A sheet of InSb2S4Cl in C2/m (1 layer) was studied in r²SCAN+D3(BJ), where its energy of cleavage equals 0.45 J/m2.